According to r2SCAN+rVV10, tetragonal Al2GeTe [I-42d] (anion: Te) has a hydrolysis energy (forming H2Te) of -1.22 eV per H₂O.